Computed values

* Ra₂SrTeO₆ in Fm3̄m: r2SCAN number of 5s electrons per tellurium atom in filled states 0.7, VBM-referenced center of mass of the occupied Te 5s partial DOS -8.47 eV, number of 5p electrons per tellurium atom in filled states 1.2, VBM-referenced center of mass of the occupied Te 5p partial DOS -4.51 eV, number of 2p electrons per oxygen atom in filled states 5.2, VBM-referenced center of mass of the occupied O 2p partial DOS -1.63 eV
* NaLi₂AsSe₄ in I4̄2m: r2SCAN+rVV10 absolute value of the nuclear quadrupole coupling constant of lithium 0.123 MHz, highest Li NQR frequency 0.061 MHz, main component Vzz of the EFG tensor at As 0.24 ×10²¹ V/m², asymmetry parameter η of the As EFG tensor 0.00, absolute value of the nuclear quadrupole coupling constant of arsenic 1.78 MHz, highest As NQR frequency 0.892 MHz
* LiMn₃Cl₈ in C2/m: HSE06 calculated minimum direct energy gap 0.78 eV
* Mg₂CdSnS₄ in R3m: PBEsol frequency of the lowest Γ-point optical mode (negative values denote imaginary frequencies) 64.09 cm^-1
* WO₃ in Fd3̄m: HSE06 calculated minimum direct energy gap 4.27 eV [lab value: WO3 (P21/c): smallest direct gap 3.5 eV (direct optical gap, photoelectrochemical)]
* Ca4Zn2SbAsBi2 in Cm: SCAN+rVV10 (remark: doubtful: it includes the strain energy of another functional's geometry) formation energy per atom -0.86 eV per atom
* LaCo3Ge2 in P63/mmc: r2SCAN interband contribution to ε2 at 3 eV 11, interband contribution to ε2 at 5 eV 8.0
* ZrPdP in Pnma: r2SCAN interband contribution to ε2 at 0.5 eV 51, interband contribution to ε2 at 0.75 eV 29, interband contribution to ε2 at 1 eV 19, interband contribution to ε2 at 1.25 eV 16, interband contribution to ε2 at 1.5 eV 18, interband contribution to ε2 at 2 eV 21
* ZnSiAsP in Cc, C on P's site, in the growth that favours it most: r2SCAN with HSE06 band edges formation energy at the VBM for charge state 0 2.40 eV, formation energy at the VBM for charge state -1 2.43 eV
* PtAu₃ in P6̄m2: r2SCAN second-order elastic constant C11 262 GPa, second-order elastic constant C12 160 GPa, second-order elastic constant C13 134 GPa, second-order elastic constant C33 231 GPa, second-order elastic constant C44 19.1 GPa
* Zr5PtSb3 in P63/mcm: r2SCAN number of 5p electrons per antimony atom in filled states 3.6, Sb 5p-band center vs. EF (occupied states) -3.62 eV
* HfFe₂P₂ in I4/mmm: r2SCAN abs. cross section per particle volume (small sphere in water, 400–700 nm) 14 μm²/μm³, abs. cross section per particle volume (small sphere in water, 700–1350 nm) 6.3 μm²/μm³
* EuAlH₅ in P2₁2₁2₁: r2SCAN shifted to the HSE06 gap refractive index n (λ → ∞) 2.23, optical dielectric constant 4.97, real part of the complex refractive index at 589 nm 2.46, optical anisotropy Δn in the long-wavelength limit 0.003, Δn at 589 nm 0.081, direct absorption edge (α = 1 μm⁻¹) 2.33 eV
* Y₂IrO₆ in P2₁/c: HSE06 calculated bandgap energy 1.80 eV
* La₃Ga₅O₁₂ in Ia3̄d: r2SCAN αe 1.53, electron polaron binding energy 104 meV, electron polaron effective mass 0.47 m_0, hole Fröhlich coupling constant 4.68, polaron binding energy for holes 335 meV, hole-polaron mass m_pol 11 m_0
* La₂Pt₄ZnAs₃ in P4̄m2: r2SCAN unscreened plasma energy of the conduction electrons 3.75 eV, lowest principal unscreened plasma frequency 3.16 eV, energy of the lowest-lying plasmon 13.37 eV, solar energy absorption of an opaque layer 49 %, visible transmittance T_vis at a film thickness of 10 nm 30 %, width of the photon-energy range with hyperbolic dispersion 0.00 eV
* Zn₂As₂O₇ in C2/m: r2SCAN splitting of the top two valence bands 0.51 eV
* Sr2ScBiO6 in R-3: r2SCAN mean atomic volume 13.8 Å3/atom
* CaCu3Ga2Sb2O12 in Pn-3: r2SCAN me* 9.80 m_0
* MgPtCuIn in F4̄3m: PET-OMAD-S (machine-learned potential) Voigt–Reuss–Hill shear modulus 26.19 GPa, polycrystalline Young's modulus (Hill) 73.00 GPa, elastic stiffness c11 120.2 GPa, elastic stiffness c12 111.4 GPa, elastic stiffness c44 67.56 GPa, Poisson's ratio (Voigt–Reuss–Hill average) 0.394
* CuPtAsSe₂ in Cmc2₁: r2SCAN+rVV10 density 8.49 g/cm^3, signed distance to the hull of all other phases (positive above) -18 meV atom⁻¹, atomization energy per atom 4.15 eV per atom, total density of states (TDOS) at EF 0.09 per eV per atom
* C12H13NO3S in P21: r2SCAN+rVV10 E_above_hull 178 meV atom⁻¹, atomization energy per atom 4.89 eV per atom, density 1.42 g/cm^3
* RhPt₉In₂ in P4/mmm: r2SCAN avg. Bader vol. (Rh) 13.5 Å³, avg. Bader vol. (Pt) 16.7 Å³, avg. Bader vol. (In) 12.7 Å³
* YFeC₂ in Amm2: PBEsol (remark: doubtful) magnetic moment 0.19 μB/atom